1. trigonal SrI2·6H2O in P321, #150: r²SCAN+rVV10 energy above hull 0.0 meV/atom, cohesive energy 3.60 eV/atom, density 2.83 g/cm³, formation energy with spin-orbit coupling -1.222 eV/atom [observed: density = 2.67 g/cm³ (hexagonal, single crystal), formation enthalpy = -2389 kJ/mol for SrI2(H2O)6 (298 K)]
2. orthorhombic Zr6Co2Ag in Immm, #71: r2SCAN meta-GGA nearest neighbours (Co–Co) 2.51 Å, nearest neighbours (Zr–Co) 2.53 Å, nearest neighbours (Zr–Ag) 2.85 Å
3. monoclinic CaAgPdF6 in C2/c, #15: r2SCAN meta-GGA field gradient Vzz (Ag) -5.57 ×10²¹ V/m², field gradient's asymmetry (Ag) 0.11, field gradient Vzz (Ca) 3.04 ×10²¹ V/m², field gradient's asymmetry (Ca) 0.25, quadrupole coupling size (Ca) 3.00 MHz, highest NQR line (Ca) 0.639 MHz
4. tetragonal RhAg3Zn4 in P4/mmm, #123, (110) face, 6.5 Å thin film: r2SCAN meta-GGA work function 4.53 eV
5. monoclinic CeRuSn in C2/m, #12: r2SCAN meta-GGA absorption of a small sphere in water (400 to 700 nm) 13 μm²/μm³, absorption of a small sphere in water (700 to 1350 nm) 4.7 μm²/μm³
6. monoclinic ZnAlInS2Te2 in C2, #5: PET-MAD-S 1.6 (machine-learned potential) energy of formation -0.77 eV per atom
7. monoclinic W15MoB16 in C2, #5: r2SCAN meta-GGA net moment 0.00 μB per atom
8. rhombohedral MgCrF6 in R-3, #148, at T = 300 K: r²SCAN+U lattice thermal conductivity within one 100 nm grain (a) 4.8 W/(m K), lattice thermal conductivity within one 100 nm grain (b) 4.8 W/(m K), lattice thermal conductivity within one 100 nm grain (c) 6.2 W/(m K)
9. Sr6N2Te3 in I4/mmm: r²SCAN+rVV10 and r²SCAN strongest infrared line 269 cm-1, strongest infrared line's intensity 4786 km/mol, total infrared intensity 7138 km/mol, highest polar longitudinal frequency 473 cm-1
10. LuIrGe in Pnma: r2SCAN meta-GGA electrons per atom (filled shells, Lu 5d) 2.2, band centre from the Fermi level (filled shells, Lu 5d) -3.09 eV, electrons per atom (filled shells, Lu 4f) 14, band centre from the Fermi level (filled shells, Lu 4f) -4.72 eV, electrons per atom (filled shells, Ir 5d) 8.0, band centre from the Fermi level (filled shells, Ir 5d) -3.04 eV
11. CsAg2AuS2 in C2/m: r²SCAN+rVV10 volume 28.3 Å³ per atom
12. La2Cu5Al12 in R-3m: r2SCAN meta-GGA states at the Fermi level per eV per atom of its element (La 5d) 0.51, states at the Fermi level per eV per atom of its element (La 4f) 0.21, states at the Fermi level per eV per atom of its element (Cu 3d) 0.093, states at the Fermi level per eV per atom of its element (Al 3p) 0.26
13. orthorhombic Ga2Al2PSb3 in Pmm2, #25: HISS calculated band gap 1.06 eV
14. Ca3SiO in Imma, Ca vacancy, site 8g at 0.25 0.52 0.25: r²SCAN with HSE06 band edges transition level above valence band (0/-1) 0.00 eV, transition level below conduction band (0/-1) 0.58 eV, transition level above valence band (-1/-2) 0.01 eV, transition level below conduction band (-1/-2) 0.58 eV
15. cubic Nb6RhNi in Pm-3, #200: r2SCAN meta-GGA lattice constant a 5.107 Å
16. 2H-SiC, cobalt-on-silicon substitution: HSE06 hybrid DFT transition level above valence band (+1/0) 0.82 eV, transition level below conduction band (+1/0) 2.34 eV, transition level above valence band (0/-1) 1.19 eV, transition level below conduction band (0/-1) 1.97 eV, transition level above valence band (-1/-2) 1.66 eV, transition level below conduction band (-1/-2) 1.50 eV